AgSnGaF6 (space group P312, no. 149)
functional: AM05
unit-cell volume (9 atoms): 136.8 Å³